DFT results

When the (0001) facet of bismuth sulphide (No. 166) (S termination above Bi) is calculated with r²SCAN+rVV10, the cleavage energy E_cl is 17.9 meV/Å^2 and the tensile surface stress τ averaged over in-plane directions is 0.1 N/m.
We ran r²SCAN+rVV10 on the (0001) surface of AgScP2Se6 (P-31c) (ending in 3 Se over P) and found that its cleavage energy E_cl is 17.8 meV/Å^2 and its tensile surface stress τ averaged over in-plane directions is 0.0 N/m.